K2P7Tl [Cc, no. 9] by evGW0 from r2SCAN -> minimum vertical QP gap in eigenvalue-only self-consistent GW with fixed W (evGW0) 2.71 eV
cubic PbSe(110)/cubic Bi4Si3O12(110) stack by r2SCAN+rVV10 -> interfacial work of separation 0.55 J m-2, minimum distance across the interface d_min 2.39 Å, interface dipole Δ 0.06 eV
CuHfRhZn [I-4m2, no. 119] by DFT (r2SCAN) -> Hf 5d PDOS per atom integrated over occupied states 3.3, occupied Hf 5d band centre relative to EF -2.97 eV, Rh 4d PDOS per atom integrated over occupied states 8.5, occupied Rh 4d band centre relative to EF -3.00 eV, Cu 3d PDOS per atom integrated over occupied states 9.7, occupied Cu 3d band centre relative to EF -3.80 eV
HfPd5Sn [P4/mmm, no. 123] by DFT (r2SCAN) -> Sn 5p PDOS per atom integrated over occupied states 2.7, occupied Sn 5p band centre relative to EF -3.72 eV
MgPdPtZn [I-4m2, no. 119] by DFT (r2SCAN) -> real permittivity ε′ at 633 nm -8.8, imaginary part of the relative permittivity at 633 nm 14
Ti–O glass (33.3 at.% Ti and 66.7 at.% O), chlorine interstitial defect, avg. over sites by DFT (r2SCAN) (remark: the same calculation in HSE06 failed its lab check; a learned potential made the glass) -> transition level ε(0/+1) measured from the VBM 1.61 eV, transition level ε(−1/0) measured from the VBM 0.65 eV, transition level ε(−1/+1) measured from the VBM 1.13 eV
Ca2TiPt7P3 [I-4m2] by DFT (r2SCAN) -> interband contribution to ε2 at 3 eV 15, interband contribution to ε2 at 5 eV 6.9
AmMoO5 [P21/c] by DFT (r2SCAN) -> shortest Mo–O bond length 1.75 Å, shortest Am–O bond length 2.10 Å
CuGaSe2 [P-4m2] by r2SCAN+rVV10 -> modulus of rigidity (G) 31 GPa, elastic modulus 82 GPa
C3Mo4 [R3m, no. 160], neutral molybdenum vacancy (site 2 of 4), 28-atom host supercell, Mo-rich regime by r2SCAN+SOC (remark: doubtful: it includes the strain energy of another functional's geometry) -> defect formation energy 2.02 eV
NbTi3 [I4/mmm] by PET-OMAD-S (machine-learned potential) (remark: doubtful: it relaxed to a cell whose proportions differ from the given one's by over 8%) -> stiffness matrix element C11 112.6 GPa, stiffness matrix element C12 123.4 GPa, stiffness matrix element C13 92.02 GPa, stiffness matrix element C33 187.4 GPa, stiffness matrix element C44 36.25 GPa
Al4O11Y4 [P1, no. 1] by DFT (r2SCAN) -> modulus of rigidity (G) 114 GPa, elastic modulus 283 GPa, Poisson's ratio ν 0.25, ρ 5.23 g/cm3, bulk modulus 184 GPa, universal anisotropy index A^U 0.33
Cs3F8Ti [Cmcm, no. 63] by DFT (r2SCAN) -> principal component of the electric field gradient at the titanium site 0.82 ×10²¹ V/m², EFG asymmetry (Ti) 0.09, abs(CQ) for Ti 4.91 MHz, highest nuclear quadrupole resonance frequency of titanium 1.05 MHz
Au2Ca4Ge [R-3m, no. 166] by DFT (r2SCAN) -> maximum ρλ over the transport axes 32.0 ×10⁻¹⁶ Ω m²
C26H17F2NO4 [P-1, no. 2], pressurized to 6 GPa by rVV10 -> lowest optical phonon frequency at Γ (imaginary shown as negative) 43.27 cm^-1
FeLa2LiO6 [R-3, no. 148], uniaxially strained by +1.5% along [0001] by DFT (r2SCAN) (remark: not the ground state) -> mean atomic volume 11.3 A^3/atom
BiPd2Zr2 [P4/mbm, no. 127] by DFT (r2SCAN) -> DOS at EF with SOC 0.44 per eV per atom
bilayer ScHCl by r2SCAN+rVV10 -> work of adhesion 0.24 J m-2, ks 11.8 GPa/nm, interlayer gap between outermost atomic planes 3.059 Å
Mg4N8Ta3Ti [R-3m, no. 166] by DFT (r2SCAN) -> modulus of rigidity (G) 167 GPa, elastic modulus 402 GPa, Poisson's ratio ν 0.21, ρ 8.11 g/cm3, bulk modulus 229 GPa, universal anisotropy index A^U 0.17
Ni2SbSn2 [P21/m, no. 11] by DFT (r2SCAN) -> CIELAB lightness 83, redness (a*) 2, CIE b* 4, chroma in the CIE L*a*b* colour space 5
TaRuCoMg [F-43m] by DFT (PBEsol) (remark: without LO-TO splitting) -> highest optical phonon frequency at Γ 342 cm^-1
LaIrAuSn2 [P4/nmm] by DFT (r2SCAN) -> absorption cross section per unit volume of a small sphere in water from 400 to 700 nm 20 μm²/μm³, absorption cross section per unit volume of a small sphere in water from 700 to 1350 nm 6.8 μm²/μm³
GaAl3N4 [P-43m] by r2SCAN with HSE06 band edges -> p-type pinning level above the valence band edge 0.28 eV, depth of the n-type pinning level below EC -0.67 eV
Al2Co3Zr [P4/mmm, no. 123] by PBEsol+DMFT -> maximum PM-phase persistent d-shell moment 0.187 μB, instantaneous d-shell moment (maximum over sites) 1.404 μB, quasiparticle mass renormalization 1.355